Task: estimate the r²SCAN result for CsCl-type lead monosulfide (1.5 GPa).
Answer: lattice constant a 3.608 Å, density 8.461 g/cm³, mean distance to the nearest neighbour 3.124 Å, shortest distance from S to its first shell of neighbours 3.124 Å, longest distance from S to its first shell of neighbours 3.124 Å and change in volume -2.365 %
In the lab, PbS (cubic, Fm-3m) at ambient pressure shows a density of 7.5 g/cm³.

Task: estimate the r2SCAN+U result for Cs2RbCo2F7 (Imm2).
Answer: energy above hull 3 meV/atom and density 4.96 g/cm³

Q: What does r2SCAN with HSE06 band edges give for v_Sb in AgCu2SbS4 (I-42m) (remark: further charges may be stable)?
A: The unpaired electrons (charge +1) is 0.00 and the unpaired electrons (charge 0) is 1.

Task: estimate the RPA+ on HSE06's orbitals result for chlorine diffusion via vacancies in rock-salt lithium chloride (q=+1).
Answer: migration barrier (one hop, over the shortest distance, 3.61 Å) 0.76 eV

Task: estimate the r²SCAN result for Au6BBi2 (Fm-3m) (on the lattice of Pd6BBi2).
Answer: density of states within about 0.2 eV of the Fermi level 0.329 states/eV per atom

Q: What does r²SCAN give for Rb2TeCl4Br2 (I4/mmm)?
A: The mean electron mass is 0.53 electron masses.

Task: estimate the r²SCAN result for MnFeZn2 (I4/mmm).
Answer: width of hyperbolic range 0.00 eV and mean interband ε2 from 800 to 2500 nm 22

Task: estimate the r2SCAN with spin–orbit coupling result for conduction-band electrons in ZrCl (zirconium(I) chloride) (R-3m) (remark: The undoped crystal's own electrons and holes change the coefficient by 10 μV/K or more up to 10²¹ per cm³ at 300 K, up to 10²¹ at 600 K and up to 10²¹ at 900 K, and the second set's often at heavier doping and lower temperature too. Those values hang on the overlap, and on giving electrons and holes the same relaxation time. r2SCAN can close a real gap. HSE06 gives these bands no gap).
Answer: Seebeck coefficient at 300 K (doping 1e+18 per cm³) -38 μV/K, Seebeck coefficient at 300 K (doping 1e+19 per cm³) -39 μV/K, Seebeck coefficient at 300 K (doping 1e+20 per cm³) -41 μV/K and Seebeck coefficient at 300 K (doping 1e+21 per cm³) -42 μV/K

Task: estimate the r²SCAN result for Sr-åkermanite (distrontium magnesium disilicate).
Answer: energy above hull 0.0 meV/atom, cohesive energy 6.12 eV/atom and density 3.68 g/cm³

Q: What does r2SCAN+U give for InWO4 (C2/m)?
A: The density is 8.39 g/cm³ and the energy above competing phases is 60 meV/atom.

Task: estimate the r2SCAN+rVV10 result for Cm2TeS2 (P-3m1).
Answer: hole mass (in the ab plane) 0.77 m_e and hole mass (along c) 0.47 m_e

Task: estimate the r²SCAN result for H_i in Co5Si (P-3m1).
Answer: binding energy of one added H atom -2.11 eV and volume that one added H atom takes up -8.9 Å³

Task: estimate the r2SCAN+rVV10 and r2SCAN result for BaPdTe (I41md) (remark: signs depend on the cell's orientation).
Answer: piezoelectric stress coefficient (e15) 0.25 C/m², piezoelectric stress coefficient (e31) 0.16 C/m² and piezoelectric stress coefficient (e33) -0.42 C/m²

Task: estimate the r²SCAN result for V2Pt3 (I4/mmm).
Answer: bulk modulus 227 GPa

Task: estimate the r2SCAN+rVV10 with HSE06 band edges result for P42/nmc HfO2(100) on Ia-3 Lu2O3(110).
Answer: valence offset (film less substrate) 0.111 eV and conduction offset (film less substrate) 0.700 eV

Task: estimate the r2SCAN+U+rVV10 result for K2CuVCl6 (C2).
Answer: energy above hull 21 meV/atom and density 2.89 g/cm³